Compound; Symmetry; System; Method; Remark; Result
α-quartz GeO2; P3121; P on Ge's site next to Si on Ge's site; PBE0; "P_Ge–Si_Ge(-1) has rearranged away from the named sites; the host may rearrange around P_Ge–Si_Ge(-1); the host may rearrange around P_Ge(-1)"; binding energy (positive if they attract) (P_Ge(-1) + Si_Ge(0) → P_Ge–Si_Ge(-1)) 0.02 eV
zinc oxide (ZnO); -; gallium replacing zinc complexed with nitrogen replacing oxygen (Ga_Zn–N_O); DFT-HSE06; the host may rearrange around N_O(+3); binding energy (positive if they attract) (Fermi level at the valence band's top) -1.32 eV
HZO (HfZrO4); Pc, No. 7; magnesium replacing hafnium complexed with scandium replacing hafnium (Mg_Hf–Sc_Hf), ordered mixed crystal; DFT-HSE06; "the host may rearrange around Mg_Hf–Sc_Hf(0); the host may rearrange around Mg_Hf(0)"; binding energy (positive if they attract) (between neutral defects) 1.17 eV
rutile SnO2; P42/mnm; vacancy of Sn next to interstitial H; DFT-HSE06; "the host may rearrange around v_Sn–H_i(0); v_Sn–H_i can rearrange into a lower defect; v_Sn(0) can rearrange into a lower defect; the host may rearrange around v_Sn(0); v_Sn can rearrange into a lower defect"; "binding energy (positive if they attract) (Fermi level at mid-gap) 1.81 eV; binding energy (positive if they attract) (between neutral defects) 3.23 eV"
alpha-Al2O3; R-3c; C on Al's site next to Zr on Al's site; DFT-r2SCAN; "C_Al–Zr_Al(-4) has rearranged away from the named sites; the host may rearrange around C_Al–Zr_Al(-4); the host may rearrange around C_Al(-3)"; binding energy (positive if they attract) (C_Al(-3) + Zr_Al(-1) → C_Al–Zr_Al(-4)) 4.13 eV
o-hafnium oxide; Pca21, No. 29; aluminum replacing hafnium complexed with yttrium replacing hafnium (Al_Hf–Y_Hf); DFT-r2SCAN; -; "binding energy (positive if they attract) (Al_Hf(0) + Y_Hf(0) → Al_Hf–Y_Hf(0)) 0.84 eV; binding energy (positive if they attract) (Al_Hf(-1) + Y_Hf(-1) → Al_Hf–Y_Hf(-2)) -0.01 eV"
2H-WSe2; P63/mmc; P on Se's site next to a vacancy of W; DFT-HSE06; "P_Se–v_W(-3) may not be converged; P_Se–v_W can rearrange into a lower defect"; binding energy (positive if they attract) (P_Se(-1) + v_W(-2) → P_Se–v_W(-3)) -0.38 eV
beta-silicon nitride; -; carbon replacing silicon complexed with carbon replacing silicon (C_Si–C_Si); DFT-HSE06; C_Si–C_Si(-4) may not be converged; binding energy (positive if they attract) (C_Si(-2) + C_Si(-2) → C_Si–C_Si(-4)) 1.40 eV